[MS1] anatase TiO2 (space group I41/amd): energy relative to the Pbcn structure = -22.76 meV/atom